{"formula": "La2In3Ge3", "sg": "Pmmm, #47", "xc": "r²SCAN", "E_hull [meV atom⁻¹]": 81, "atomisation energy per atom [eV/atom]": 3.84, "electronic density of states at the Fermi level N(EF) [per eV per atom]": 0.51, "Sommerfeld parameter γ from the bare DOS at EF [mJ/(mol K²)]": 9.52, "volumetric mass density [g cm⁻³]": 7.14}
{"formula": "CoNi", "sg": "C2/m, #12", "xc": "r²SCAN", "E_hull [meV atom⁻¹]": 34, "atomisation energy per atom [eV/atom]": 4.68, "electronic density of states at the Fermi level N(EF) [per eV per atom]": 0.84, "Sommerfeld parameter γ from the bare DOS at EF [mJ/(mol K²)]": 3.98, "volumetric mass density [g cm⁻³]": 9.20}
{"formula": "SrPdCu4", "sg": "F-43m", "xc": "r²SCAN", "E_hull [meV atom⁻¹]": 120, "atomisation energy per atom [eV/atom]": 3.66, "electronic density of states at the Fermi level N(EF) [per eV per atom]": 0.23, "Sommerfeld parameter γ from the bare DOS at EF [mJ/(mol K²)]": 3.30, "volumetric mass density [g cm⁻³]": 8.07}
{"formula": "YHfIr", "sg": "Pnma, #62", "xc": "r²SCAN", "E_hull [meV atom⁻¹]": 0.0, "atomisation energy per atom [eV/atom]": 6.72, "electronic density of states at the Fermi level N(EF) [per eV per atom]": 0.79, "Sommerfeld parameter γ from the bare DOS at EF [mJ/(mol K²)]": 5.61, "volumetric mass density [g cm⁻³]": 11.54, "DFT+SOC formation energy [eV/atom]": -0.856}
{"formula": "La7Rh5In6Ge3", "sg": "P-6, #174", "xc": "r²SCAN", "E_hull [meV atom⁻¹]": 3, "atomisation energy per atom [eV/atom]": 4.70, "electronic density of states at the Fermi level N(EF) [per eV per atom]": 0.73, "Sommerfeld parameter γ from the bare DOS at EF [mJ/(mol K²)]": 36.1, "volumetric mass density [g cm⁻³]": 7.82}
{"formula": "V2MnRu3", "sg": "P4/mmm, #123", "xc": "r²SCAN", "E_hull [meV atom⁻¹]": 0.0, "atomisation energy per atom [eV/atom]": 5.58, "electronic density of states at the Fermi level N(EF) [per eV per atom]": 0.35, "Sommerfeld parameter γ from the bare DOS at EF [mJ/(mol K²)]": 4.98, "volumetric mass density [g cm⁻³]": 9.35}